Calculated properties

## tantalum metal in P2/m, #10
r2SCAN results
unit-cell volume: 217.6 Å³
number of atoms in the cell: 12

## KCu2PO4 in I-42m
r2SCAN results
cell volume V (16 atoms): 193.6 Å³

## lead indium oxide (PbIn2O4) in Ama2, #40
PBEsol results
cell volume: 510.5 Å³
number of atoms in the cell: 28
volume per atom: 18.23 Å³

## SnGaF5 in C2/c
PBEsol results
unit cell volume: 415.3 Å³
number of formula units Z: 4